DFT-r2SCAN predicts that tetragonal TlS (I4/mcm) has a unit-cell volume (Z = 8) of 428.2 Å³.